Simulation summary

## ZnAl2SnN4 (space group Pm)
r2SCAN results
cell volume (Z = 1): 95.40 Å³

## tetragonal MnCoPt3Fe3 (space group #115)
PET-OMat-S (machine-learned potential) results
cell volume (8 atoms): 108.5 Å³
volume per atom: 13.56 Å³

## orthorhombic Ba3P3O10Cl (space group #29)
B3LYP results
cell volume: 1189 Å³
number of formula units Z: 4

## triclinic Th6Ni5Bi5Sb3 (space group #1)
r2SCAN results
cell volume: 457.9 Å³
number of formula units Z: 1